First-principles data

Co4AlSi3 (R3, #146) was studied in DFT (PBE), where its unit cell volume (hexagonal axes, 24 atoms) equals 268.3 Å³. Within SCAN, Sn2SiGeS4Se4 (C2, #5) is found to have a unit cell volume of 664.7 Å³, a number of formula units Z of 2 and a volume per atom of 27.69 Å³. Within HISS+SOC, HfAuSn (F-43m, #216) is found to have a unit cell volume (Z = 4) of 265.8 Å³ and a volume per atom of 22.15 Å³. Mg2GeSe4 (Fd-3m, #227) was studied in SevenNet-0+D3(BJ) (machine-learned potential), where its unit cell volume (56 atoms) equals 1292 Å³. AgP2 (P2_1/c, #14) was studied in r2SCAN meta-GGA, where its unit cell volume equals 236.2 Å³ and its number of atoms in the cell equals 12. Mo2Pt2Se7Te (P3m1) was studied in rVV10, where its unit cell volume equals 274.6 Å³ and its number of formula units Z equals 1. Within DFT (PBEsol), TaCo5 (C2/m, #12) is found to have a unit cell volume of 135.8 Å³ and a number of atoms in the cell of 12. Within DFT-LDA, vacancy-ordered double perovskite Rb2SnCl6 is found to have a unit cell volume (36 atoms) of 931.2 Å³ and a volume per atom of 25.87 Å³. Within r2SCAN meta-GGA, GdGe39AsSe32S7 (P1) is found to have a unit cell volume of 1974 Å³ and a number of atoms in the cell of 80. Within r2SCAN meta-GGA, Mg15CdB144N16 (R3m, #160) is found to have a unit cell volume (hexagonal axes) of 4166 Å³ and a number of formula units Z of 3. Mg2CuGa3 (Pmm2) was studied in HSE12+SOC, where its unit cell volume (Z = 1) equals 105.1 Å³. Within DFT (PBEsol), CdZn2Se3 (Imm2, #44) is found to have a unit cell volume of 289.4 Å³, a number of formula units Z of 2 and a volume per atom of 24.12 Å³. Within r2SCAN meta-GGA, TaV2W3C3 (P3m1, #156) is found to have a unit cell volume of 109.2 Å³ and a number of formula units Z of 1. Sc2Te3 (P-31c, #163) was studied in r2SCAN meta-GGA, where its unit cell volume equals 611.4 Å³ and its number of formula units Z equals 4. Within r2SCAN+U, GaCrO3 (C2/c, #15) is found to have a unit cell volume of 421.6 Å³ and a number of atoms in the cell of 40. CsMnTe2 (I-4m2) was studied in HSE06 hybrid DFT, where its unit cell volume (Z = 2) equals 312.5 Å³. Cd2SeTe (Pmmn, #59) was studied in rev-vdW-DF2, where its unit cell volume equals 206.1 Å³, its number of formula units Z equals 2 and its volume per atom equals 25.76 Å³. Within rSCAN, VMoN2 (P-3m1, #164) is found to have a unit cell volume (Z = 1) of 37.03 Å³. Al5AsO9 (P-3) was studied in r2SCAN+rVV10, where its unit cell volume equals 585.6 Å³ and its number of atoms in the cell equals 60. Within r2SCAN+rVV10, Rb2Mg17Te18 (P-4m2, #115) is found to have a unit cell volume of 1255 Å³ and a number of formula units Z of 1. Within r2SCAN+SOC, Hf2SiO (P6_3/mmc, #194) is found to have a unit cell volume (Z = 2) of 115.8 Å³. Ta2HfC3 (I4/mmm, #139) was studied in DFT (PBEsol), where its unit cell volume (12 atoms) equals 135.7 Å³. Within r2SCAN meta-GGA, TiNi2Be3 (P6/mmm, #191) is found to have a unit cell volume of 61.80 Å³ and a number of formula units Z of 1. Within DFT (PBEsol), GaAu2Sb (R-3m, #166) is found to have a unit cell volume (hexagonal axes) of 243.1 Å³, a number of formula units Z of 3 and a volume per atom of 20.25 Å³. Within r2SCAN meta-GGA, ScAgAuIn (F-43m, #216) is found to have a unit cell volume of 304.8 Å³ and a number of atoms in the cell of 16. Within r2SCAN meta-GGA, Cu2AsCl (P3m1, #156) is found to have a unit cell volume of 68.37 Å³, a number of atoms in the cell of 4 and a volume per atom of 17.09 Å³. Within r2SCAN meta-GGA, W2MoHfSi5 (Cm) is found to have a unit cell volume of 262.6 Å³ and a number of formula units Z of 2. AgLaI4 (Pmc2_1, #26) was studied in DFT-LDA, where its unit cell volume equals 444.2 Å³ and its number of formula units Z equals 2. LiCa2AsO (P4/mmm, #123) was studied in r2SCAN meta-GGA, where its unit cell volume equals 89.60 Å³ and its number of atoms in the cell equals 5. Na4NpSe5 (I4/m, #87) was studied in r2SCAN meta-GGA, where its unit cell volume (20 atoms) equals 506.6 Å³. CaPd2Sn (Fm-3m, #225) was studied in DFT (PBEsol), where its unit cell volume (16 atoms) equals 295.7 Å³. NiAuPd3Al (P-6m2) was studied in DFT (PBEsol), where its unit cell volume (6 atoms) equals 86.48 Å³.